## orthorhombic Sr<sub>2</sub>CaH<sub>6</sub> (Pnma)
r²SCAN results
H<sub>2</sub> release energy: 1.96 eV per molecule
first-step weight loss due to H<sub>2</sub> release: 2.73 %